stannite Cu2HgSnSe4 (I-42m) by r2SCAN -> net magnetic moment 0.00 μB per formula unit
MnV2O7 (C2) by r²SCAN+U -> total spin moment 0.00 μB/formula unit
Lu2FeP2 (Pn-3m) by PBE -> total spin moment 2.0 μB per formula unit
HgWS2 (P-6m2) by r²SCAN+rVV10 -> magnetic moment 0.00 μB/formula unit
TiCo2Ga (I4/mmm) by LDA (remark: other calculations of this phase find no net moment) -> total magnetic moment 0.85 μB/formula unit
AcFe4Al8 (I4/mmm) by r2SCAN -> magnetic moment per formula unit 0.00 μB
CuGe12Si16P3 (P1) by r2SCAN -> magnetic moment 0.00 μB per formula unit
IrB2 (P63/mmc) by r²SCAN+rVV10 -> total magnetic moment 0.00 μB per formula unit
FeMoO3 (R-3) by r²SCAN+U -> magnetic moment per formula unit 0.00 μB
MgIn10Se10S6 (C2/m) by r²SCAN+rVV10 -> net moment 0.00 μB/formula unit
CrFe2Ni9 (P4/mmm) by PBEsol+SOC -> total spin moment per formula unit 11.95 μB
Sc3Zr2Ru2Al3 (I4/mmm) by r2SCAN -> magnetic moment 0.00 μB/formula unit
MgBe2Si2 (I4/mmm) by r2SCAN -> total spin moment per formula unit 0.00 μB
BaLa2MgO5 (Immm) by r²SCAN+rVV10 -> total magnetic moment 0.00 μB/formula unit
PdNi3 (Cmmm) by PW91 (remark: another spin order may be lower) -> magnetic moment 2.35 μB per formula unit
MnGe3Te4 (R3m) by r2SCAN -> magnetic moment 0.00 μB/formula unit